Computed values

Formula, Space group, System, Functional, Remark, Result, experiment
monoclinic HfTaNiP, P2_1/m, -, r2SCAN, -, nearest-neighbour bond length d(Ni–P) 2.23 Å; nearest-neighbour bond length d(Ta–P) 2.58 Å; nearest-neighbour bond length d(Hf–Ni) 2.65 Å, -
monoclinic ordered AgCd0.5Hg1.5AlS4, C2, -, HSE06, -, calculated band gap E_g 1.55 eV, -
BaRhZn2Ge, P4/mmm, -, r2SCAN, -, interband contribution to ε_2 at 3 eV 17; interband contribution to ε_2 at 5 eV 5.9, -
alpha-ZrSi, Pnma, -, optB86b-vdW, -, heat of formation -0.95 eV per atom, "formation enthalpy -37 kcal/mol (FeB type, 298 K)"
monoclinic CsPbNbS4, P2_1/m, -, r²SCAN+rVV10, -, formation energy relative to the convex hull 25 meV/atom; cohesive energy E_c 4.40 eV per atom; crystallographic density D_x 4.31 g/cm^3; formation energy with SOC -1.081 eV per atom, -
monoclinic Y4AuPSe2, P2/m, -, r2SCAN, -, shear modulus G 38.1 GPa; modulus of elasticity 98.3 GPa; Poisson ratio 0.29; crystallographic density D_x 6.34 g/cm^3; modulus of hydrostatic compression 78.0 GPa; elastic anisotropy index Aᵁ 1.1, -
BaAu2Bi2, P4/nmm, -, r²SCAN+rVV10, -, ⟨V_Bader⟩(Ba) 28.5 Å^3; ⟨V_Bader⟩(Au) 27.9 Å^3; ⟨V_Bader⟩(Bi) 29.2 Å^3, -
orthorhombic BaY2Te4, Pnma, "Ba_Y center, on the 4c site with fractional coordinates (0.06, 0.25, 0.39)", HSE06, -, acceptor ionization energy (0/-1) 0.03 eV; acceptor level (0/-1) below E_c 1.38 eV, -
triclinic Ca3Mg2Fe(CO3)6, P-1, calculated at 600 K, r²SCAN+U, -, 100 × F_cubic/F_harmonic at classical thermal displacements 18; four-phonon percentage of the total scattering rate of heat-carrying phonons 25, -
In2AlP2As, I-4m2, +1.6% biaxial strain in the (001) plane, r2SCAN, -, "lowest zone-center optical phonon frequency (negative if imaginary) 60.41 cm-1; κ_l,avg (300 K) 21.68 W/m-K; 300 K lattice thermal conductivity (LTC) transverse to the c axis 25.30 W/m-K; directionally averaged lattice thermal conductivity at 300 K without isotope scattering 21.72 W/m-K", -
cubic RhPSe, P2_13, -, HSE06, -, calculated band gap E_g 1.85 eV, -
tetragonal Ba3Sn2, P4_32_12, -, r2SCAN, -, rms thermal displacement of Ba atoms parallel to c at 298 K 0.126 Å; rms displacement of Ba perpendicular to c at 298 K 0.133 Å; rms thermal displacement of Sn atoms parallel to c at 298 K 0.112 Å; rms displacement of Sn perpendicular to c at 298 K 0.118 Å, -
Si_Ga at the interface of Al(001) with As-terminated GaAs(001), -, sheet concentration of 1.56×10¹⁴ atoms/cm², r2SCAN, the Fermi level reaches a band edge; an idealized interface; this method failed its lab check on Si and Ge, change in the conduction-band Schottky barrier with dopant segregation (doped − undoped) -0.49 eV, -
rhombohedral Y3Rh7Zn2, R-3m, -, r2SCAN, -, reflectivity (450 nm) 60 %; reflectivity (550 nm) 63 %; reflectivity (633 nm) 64 %; reflectivity (650 nm) 63 %, -
Pd3S2, R32, -, r2SCAN, -, ρ × λ (worst axis) 22.6 ×10⁻¹⁶ Ω m², -
TaCo2Ni, P4/mmm, -, r2SCAN, "metallic, and in good metals electrons carry most of the heat", Pugh's ductility index (B/G) 1.80; v_l 5.90 km/s; shear-wave speed c_s 3.33 km/s; mean sound speed 3.71 km/s; Debye temperature T_D 484 K; minimal lattice thermal conductivity (k_min) 1.3 W/m-K, -
alpha-gallium mononitride, -, B_Ga–S_N center, HSE06, -, total magnetic moment in charge state +1 0 μB, -
orthorhombic ordered BeTe0.75Se0.25, Amm2, -, r2SCAN, -, lattice constant a 3.930 Å; b-axis lattice constant 9.630 Å; c-axis lattice parameter 9.409 Å; crystallographic density D_x 4.642 g/cm^3; nearest-neighbor distance averaged over all atoms 2.349 Å, -
Ta/BAs(110) Schottky junction, -, -, r2SCAN, -, areal energy density of the interface 0.682 J/m², -
cubic TiTaFeRh, F-43m, -, r²SCAN+rVV10, -, mean atomic volume 14.6 A^3/atom, -
monoclinic Ga3Al2N2Sb3 (010), Cm, slab thickness = 7.7 Å, PBEsol, -, calculated band gap E_g 0.84 eV, -
delta′-NbN, P63/mmc, +0.8% uniaxial strain along [0001], r2SCAN, -, lowest zone-center optical phonon frequency (negative if imaginary) 175.6 cm-1; phonon-limited basal-plane resistivity at 300 K 20.94 μΩ-cm; phonon-limited resistivity along the c axis at 300 K 16.45 μΩ-cm; electron-phonon coupling strength λ 0.180; electronic MFP λ_e (T = 300 K) 15.39 nm, "unstrained NbN (fcc, Fm-3m): resistivity 78 μΩ cm; unstrained NbN (phase not stated): resistivity 58 μΩ cm, electron–phonon coupling constant 0.95 (femtosecond pump-probe reflectivity)"
rhombohedral Li3VSSe3, R3m, -, PBEsol, -, mean atomic volume 27.6 A^3/atom, -
orthorhombic CeRh2Si, Cmcm, -, r2SCAN, -, elastic modulus c44 48.4 GPa; elastic modulus c55 84.5 GPa; elastic modulus c66 36.1 GPa, -